Calculated properties

1. VRh2Ir in Ama2, No. 40: vdW-DF3-opt2 cell volume V (16 atoms) 217.5 Å³
2. SrAg2S2 in I4/mmm, No. 139: PET-OMAD-S+D3(BJ) (machine-learned potential) unit cell volume (Z = 2) 195.0 Å³
3. CdTiTa in P4/nmm: DFT-PBEsol unit cell volume 108.5 Å³, number of atoms in the cell 6, volume per atom 18.08 Å³
4. AgAuN2O6 in P2, No. 3: SCAN+rVV10 (remark: doubtful: it relaxed to a cell whose proportions differ from the given one's by over 8%) cell volume V 128.9 Å³, number of formula units Z 1